Calculated properties

1. ilmenite-type NaMnCl$_{3}$: DFT (r2SCAN) volume of the unit cell (hexagonal axes, 30 atoms) 696.0 Å³
2. Zr4Ir4Si3Ge (space group Pm): hybrid DFT (HSE06) volume of the unit cell 192.8 Å³, number of formula units Z 1, volume per atom 16.07 Å³
3. HfWIr2O8 (space group Pmmm, No. 47): DFT-PBEsol volume of the unit cell 135.3 Å³, number of atoms in the cell 12, volume per atom 11.27 Å³
4. magnesium hafnium oxide (MgHfO$_{3}$) (space group Cmcm): DFT (r2SCAN) volume of the unit cell 221.2 Å³, number of atoms in the cell 20
5. PbSbTe$_{3}$ (space group P2$_{1}$/m): SCAN+rVV10 volume of the unit cell (10 atoms) 321.7 Å³
6. Hf$_{2}$GeN$_{4}$ (space group P$\bar{3}$m1): SevenNet-0 (machine-learned potential) volume of the unit cell (Z = 1) 95.41 Å³, volume per atom 13.63 Å³
7. intermetallic TaGa$_{2}$Al (space group I$\bar{4}$m2): SevenNet-l3i5 (machine-learned potential) volume of the unit cell 128.1 Å³, number of formula units Z 2
8. potassium silver plutonium chloride (K$_{2}$AgPuCl$_{8}$) (space group P2/m): r2SCAN+rVV10 volume of the unit cell (12 atoms) 359.5 Å³
9. magnesium tungsten oxide (MgWO$_{4}$) (space group C2/m): DFT (r2SCAN) volume of the unit cell 645.6 Å³, number of formula units Z 8
10. Mo3SeCl7 (space group P3m1): r2SCAN+U+rVV10 volume of the unit cell 271.0 Å³, number of atoms in the cell 11
11. intermetallic Sr$_{2}$PtPd$_{3}$ (space group R$\bar{3}$m): vdW-DF3-opt2 volume of the unit cell (hexagonal axes, Z = 3) 359.1 Å³
12. intermetallic V$_{2}$MoWPd$_{8}$ (space group I4/mmm): DFT (r2SCAN) volume of the unit cell 351.9 Å³, number of formula units Z 2
13. LaCrCl$_{5}$F (space group I4mm): DFT (r2SCAN) volume of the unit cell 484.9 Å³, number of atoms in the cell 16
14. L12 TiIr3 (space group Pm-3m): SevenNet-0 (machine-learned potential) volume of the unit cell 58.28 Å³, number of formula units Z 1
15. calcium iron nitride (Ca$_{3}$FeN$_{3}$) (space group Cmcm): DFT (r2SCAN) volume of the unit cell 425.9 Å³, number of atoms in the cell 28
16. CuPt-type InGaP$_{2}$: PBE+D3(BJ) volume of the unit cell (hexagonal axes) 279.3 Å³, number of formula units Z 3